Calculated properties

Hf4MgN2Se (No. 187) by DFT-PBEsol -> cell volume V (8 atoms) 127.3 Å³
Hf2TiO6 (No. 60) by r2SCANh -> cell volume V (36 atoms) 409.3 Å³
Na3H2F (No. 139) by PET-MAD-S 1.6 (machine-learned potential) -> cell volume V (12 atoms) 155.1 Å³, volume per atom 12.93 Å³
BaZrSnO5 (Amm2) by DFT-r2SCAN -> cell volume V 225.0 Å³, number of formula units Z 2, volume per atom 14.06 Å³